First-principles data

r2SCAN predicts that tetragonal ordered Hf1.5Zr0.5Rh [P4/mmm] has an interband part of Im ε(ω) at a photon energy of 0.5 eV of 80, an interband part of Im ε(ω) at a photon energy of 0.75 eV of 62, an interband part of Im ε(ω) at a photon energy of 1 eV of 40, an interband part of Im ε(ω) at a photon energy of 1.25 eV of 36, an interband part of Im ε(ω) at a photon energy of 1.5 eV of 32 and an interband part of Im ε(ω) at a photon energy of 2 eV of 18.
PBEsol + SOC gives hexagonal SrHgSn [P63mc] an ωp (E ∥ a) of 1.8 eV and a c-axis plasma frequency of 1.1 eV.